{"formula": "manganese(II) orthosilicate", "sg": "No. 62", "xc": "DFT (r2SCAN)", "total magnetic moment [μB/formula unit]": 0.00}
{"formula": "Ni5AlP", "sg": "P4/mmm", "xc": "DFT (r2SCAN)", "total spin moment [μB/formula unit]": 0.00}
{"formula": "manganese aluminum titanium oxide (MnAl2TiO6)", "sg": "No. 146", "xc": "DFT (r2SCAN)", "remark": "not the ground state", "total spin moment per formula unit [μB]": 5.0}
{"formula": "iridium vanadium oxide (IrVO3)", "sg": "No. 162", "xc": "r2SCAN+U", "remark": "the magnetic order is undecided", "net moment [μB per formula unit]": 0.52}
{"formula": "barium hexaselenodiphosphate(IV)", "sg": "No. 14", "xc": "DFT (r2SCAN)", "magnetic moment [μB per formula unit]": 0.00}
{"formula": "barium zirconium borate", "sg": "No. 166", "xc": "r2SCANh", "net magnetic moment [μB per formula unit]": 0.00}
{"formula": "intermetallic ScMn2Al5", "sg": "No. 139", "xc": "DFT (r2SCAN)", "magnetic moment [μB/formula unit]": 0.00}
{"formula": "sodium zinc orthophosphate", "sg": "No. 74", "xc": "DFT (r2SCAN)", "net magnetic moment [μB per formula unit]": 0.00}
{"formula": "TiAl7O12", "sg": "P1", "xc": "DFT-PBEsol", "remark": "another spin order may be lower", "total spin moment [μB/formula unit]": 1.0}
{"formula": "Cu2Sb-type MnAlGe", "sg": "P4/nmm", "xc": "TM", "net moment [μB per formula unit]": 1.82}
{"formula": "titanium aluminum gallium oxide (TiAl2GaO6)", "sg": "No. 146", "xc": "optB88-vdW", "remark": "another spin order may be lower", "net moment [μB per formula unit]": 1.0}
{"formula": "tantalum vanadium carbide (Ta3V3C)", "sg": "No. 227", "xc": "DFT (r2SCAN)", "net moment [μB per formula unit]": 0.00}